First-principles data

Bi3Te4 in C2/m by r2SCAN+rVV10 => colour CIELAB (L*) 82, colour CIELAB (a*) -3, colour CIELAB (b*) 2, colour CIELAB (C*) 3
Nb2RuZn3 in P63/mmc by r2SCAN => colour CIELAB (L*) 81, colour CIELAB (a*) 1, colour CIELAB (b*) -1, colour CIELAB (C*) 1
BaMg2Zn in Cmcm by r2SCAN => colour CIELAB (L*) 83, colour CIELAB (a*) 1, colour CIELAB (b*) -1, colour CIELAB (C*) 2
CaMg4Pt2 in P42/mnm by r2SCAN => colour CIELAB (L*) 86, colour CIELAB (a*) -3, colour CIELAB (b*) 7, colour CIELAB (C*) 8
VMn2Zn in P4/mmm by r2SCAN => colour CIELAB (L*) 77, colour CIELAB (a*) -3, colour CIELAB (b*) -3, colour CIELAB (C*) 4
SrAcPt2 in Amm2 by r2SCAN => colour CIELAB (L*) 73, colour CIELAB (a*) 0.00, colour CIELAB (b*) -3, colour CIELAB (C*) 3
Ca2Pd6SiB in R-3m by r2SCAN => colour CIELAB (L*) 79, colour CIELAB (a*) -5, colour CIELAB (b*) 4, colour CIELAB (C*) 6
Ti6PdGaN2 in Fm-3m by r2SCAN => colour CIELAB (L*) 81, colour CIELAB (a*) -8, colour CIELAB (b*) 11, colour CIELAB (C*) 14
Ta2Ir2Au in P4/mbm by r2SCAN => colour CIELAB (L*) 76, colour CIELAB (a*) 1, colour CIELAB (b*) 0.00, colour CIELAB (C*) 1
Sc2Mg5In in Amm2 by r2SCAN => colour CIELAB (L*) 81, colour CIELAB (a*) 1, colour CIELAB (b*) 5, colour CIELAB (C*) 6
Ac2IrTe in R-3m by r2SCAN+rVV10 => colour CIELAB (L*) 65, colour CIELAB (a*) 8, colour CIELAB (b*) -7, colour CIELAB (C*) 11
Li3Ag4Zn2 in P-3m1 by r2SCAN => colour CIELAB (L*) 96, colour CIELAB (a*) 0.00, colour CIELAB (b*) 2, colour CIELAB (C*) 2
Pt6Ag5 in C2/m by r2SCAN => colour CIELAB (L*) 84, colour CIELAB (a*) 1, colour CIELAB (b*) 5, colour CIELAB (C*) 5
V3Cr2Al in P4/mmm by r2SCAN => colour CIELAB (L*) 79, colour CIELAB (a*) -2, colour CIELAB (b*) -2, colour CIELAB (C*) 3
Ba2SnN2 in Cmce by r2SCAN => colour CIELAB (L*) 59, colour CIELAB (a*) -1, colour CIELAB (b*) -4, colour CIELAB (C*) 4
V3Pd2 in I4/mmm by r2SCAN => colour CIELAB (L*) 84, colour CIELAB (a*) -4, colour CIELAB (b*) 4, colour CIELAB (C*) 5
HfPd14Zn in P4/mmm by r2SCAN => colour CIELAB (L*) 83, colour CIELAB (a*) 2, colour CIELAB (b*) 4, colour CIELAB (C*) 5
AuIBr in P-1 by r2SCAN+rVV10 => colour CIELAB (L*) 60, colour CIELAB (a*) -7, colour CIELAB (b*) 15, colour CIELAB (C*) 17
TaNbCrMn in F-43m by r2SCAN => colour CIELAB (L*) 80, colour CIELAB (a*) -1, colour CIELAB (b*) -2, colour CIELAB (C*) 2
FeCo7 in P4/mmm by r2SCAN => colour CIELAB (L*) 84, colour CIELAB (a*) -2, colour CIELAB (b*) 9, colour CIELAB (C*) 9
Y2Ni3Si2 in C2/m by r2SCAN => colour CIELAB (L*) 76, colour CIELAB (a*) 2, colour CIELAB (b*) 8, colour CIELAB (C*) 8
Ca3Pd2Ge7 in Cmmm by r2SCAN => colour CIELAB (L*) 81, colour CIELAB (a*) 3, colour CIELAB (b*) 6, colour CIELAB (C*) 7
Yb2O2Se in P-3m1 by r2SCAN => colour CIELAB (L*) 40, colour CIELAB (a*) 4, colour CIELAB (b*) -4, colour CIELAB (C*) 5
Mg2ZrZn6 in P6/mmm by r2SCAN => colour CIELAB (L*) 84, colour CIELAB (a*) 3, colour CIELAB (b*) 5, colour CIELAB (C*) 6